Computed values

RuNiGe<sub>2</sub> (#31)
functional: SevenNet-l3i5 (machine-learned potential)
unit cell volume: 115.9 Å³
number of atoms in the cell: 8

MgScGe<sub>2</sub> (#38)
functional: PET-OMat-S (machine-learned potential)
volume of the unit cell (8 atoms): 156.1 Å³

CsTlCu<sub>2</sub>Br<sub>4</sub> (#23)
functional: HSE06
remark: doubtful: it relaxed to a cell whose proportions differ from the given one's by over 8%
unit-cell volume: 602.8 Å³
number of atoms in the cell: 16
volume per atom: 37.67 Å³

Na2LiGaF6 (Fm-3m)
functional: rev-vdW-DF2
unit cell volume: 468.3 Å³
number of formula units Z: 4
volume per atom: 11.71 Å³